{"compound": "La3Ni2Si3", "space_group": "Cmcm, orthorhombic", "method": "r2SCAN", "shear modulus [GPa]": 38, "Young's modulus [GPa]": 99}
{"compound": "CdSSe (Se content 88.6%)", "space_group": "P63mc, hexagonal", "system": "chemically disordered alloy", "method": "HSE06", "calculated band gap with spin-orbit coupling [eV]": 1.53, "calculated gap bowing [eV]": 0.18}